Q: What does SevenNet-0 (machine-learned potential) give for scandium palladium boride (Sc2Pd6B) (space group Fm-3m, cubic)?
A: The cell volume V is 552.0 Å³, the number of atoms in the cell is 36 and the volume per atom is 15.33 Å³.

Q: What does r2SCAN give for the Na-In compound NaIn2 (space group P63/mmc, hexagonal)?
A: The cell volume V is 158.8 Å³ and the number of atoms in the cell is 6.

Task: estimate the LAK result for yttrium scandium nitride (YSc2N3) (space group I4/mmm, tetragonal).
Answer: cell volume V 155.0 Å³ and number of formula units Z 2

Q: What does MACE-MPA-0 (machine-learned potential) give for Mg3HgSTe3 (space group Amm2, orthorhombic)?
A: The cell volume V (16 atoms) is 522.1 Å³ and the volume per atom is 32.63 Å³.

Task: estimate the PBEsol result for Pt2GeSi2 (space group P21/m).
Answer: cell volume V 169.0 Å³, number of formula units Z 2 and volume per atom 16.90 Å³

Task: estimate the CHGNet 0.3.0 (machine-learned potential) result for monoclinic HfO2 (space group P21/c).
Answer: cell volume V 140.5 Å³ and number of atoms in the cell 12

Task: estimate the SevenNet-l3i5 (machine-learned potential) result for yttrium sulfide (Y2S) (space group P63mc, hexagonal).
Answer: cell volume V (Z = 2) 151.8 Å³

Task: estimate the r2SCAN result for HfIrZnAl (space group F-43m).
Answer: cell volume V (Z = 4) 250.1 Å³

Task: estimate the PET-OMat-S (machine-learned potential) result for SiSn (space group R-3m, rhombohedral).
Answer: cell volume V (hexagonal axes, 12 atoms) 331.3 Å³

Task: estimate the PET-OMat-S (machine-learned potential) result for the Ag-Sn compound AgSn2 (space group I4/mcm, tetragonal).
Answer: cell volume V (12 atoms) 288.3 Å³

Task: estimate the LDA result for the Hg-In-Bi compound Hg2InBi5 (space group Cm, monoclinic) (remark: doubtful: it relaxed to a cell whose proportions differ from the given one's by over 8%).
Answer: cell volume V 444.8 Å³, number of formula units Z 2 and volume per atom 27.80 Å³

Task: estimate the r2SCAN result for Ca3LiSb2H (space group Pnma, orthorhombic).
Answer: cell volume V (28 atoms) 674.8 Å³ and volume per atom 24.10 Å³

Task: estimate the r2SCAN result for Ti3Ir2O10 (space group Cmmm).
Answer: cell volume V (Z = 4) 632.4 Å³ and volume per atom 10.54 Å³

Q: What does PBE+D3(BJ) give for niobium molybdenum sulfide (NbMo3S8) (space group P-6m2, hexagonal)?
A: The cell volume V is 210.7 Å³ and the number of formula units Z is 1.

Task: estimate the r2SCAN+U result for Rh2O3(II)-type Fe2O3.
Answer: cell volume V (Z = 4) 197.2 Å³

Q: What does r2SCAN give for Zr2N2O (space group I4/mmm, tetragonal)?
A: The cell volume V (10 atoms) is 178.3 Å³.

Q: What does PBEsol give for the Ti-Ni-Al compound TiNi3Al2 (space group P-3m1, trigonal)?
A: The cell volume V is 146.0 Å³ and the number of atoms in the cell is 12.

Task: estimate the SevenNet-0 (machine-learned potential) result for KInC2O6 (space group R-3).
Answer: cell volume V (hexagonal axes, 30 atoms) 415.9 Å³ and volume per atom 13.86 Å³

Task: estimate the r2SCAN result for Rb3Ga5Al4 (space group I-4m2).
Answer: cell volume V 610.1 Å³, number of formula units Z 2 and volume per atom 25.42 Å³

Task: estimate the PBEsol result for the Nb-Pt compound NbPt2 (space group Immm, orthorhombic).
Answer: cell volume V (6 atoms) 93.09 Å³ and volume per atom 15.51 Å³

Q: What does PBEsol give for Mo3RuC2N2 (space group P-3m1, trigonal)?
A: The cell volume V is 78.69 Å³ and the number of formula units Z is 1.

Task: estimate the MACE-MPA-0+D3(BJ) (machine-learned potential) result for Ac4O4BrCl3 (space group I4mm, tetragonal).
Answer: cell volume V 500.7 Å³, number of formula units Z 2 and volume per atom 20.86 Å³

Q: What does PBEsol give for SnPtS3Se (space group C2/m)?
A: The cell volume V is 542.4 Å³ and the number of formula units Z is 4.

Q: What does PBEsol give for scandium indium sulfide (Sc3InS) (space group Pm-3m, cubic)?
A: The cell volume V (5 atoms) is 107.7 Å³.